Simulation summary

Formula & Symmetry & Theory & Result \\
\hline
hexagonal Nd5Si3C & P63/mcm, hexagonal & r2SCAN & Nd 5d PDOS at E_F (states/eV/Nd atom) 0.84; Si 3p PDOS at E_F (states/eV/Si atom) 0.95; C 2p PDOS at E_F (states/eV/C atom) 0.97 \\
orthorhombic Ga3Ag2Ba & Cmcm, orthorhombic & r2SCAN & Ba 5d PDOS at E_F (states/eV/Ba atom) 0.40; Ag 4d PDOS at E_F (states/eV/Ag atom) 0.051; Ga 4s PDOS at E_F (states/eV/Ga atom) 0.049; Ga 4p PDOS at E_F (states/eV/Ga atom) 0.26 \\
rhombohedral SnIn3Cu8 & R3m, rhombohedral & r2SCAN & Cu 3d PDOS at E_F (states/eV/Cu atom) 0.057; In 5s PDOS at E_F (states/eV/In atom) 0.11; In 5p PDOS at E_F (states/eV/In atom) 0.19; Sn 5s PDOS at E_F (states/eV/Sn atom) 0.13; Sn 5p PDOS at E_F (states/eV/Sn atom) 0.19 \\
GdRh3Si2 & P6/mmm & r2SCAN & Gd 5d PDOS at E_F (states/eV/Gd atom) 0.29; Gd 4f PDOS at E_F (states/eV/Gd atom) 0.018; Rh 4d PDOS at E_F (states/eV/Rh atom) 0.19; Si 3p PDOS at E_F (states/eV/Si atom) 0.19 \\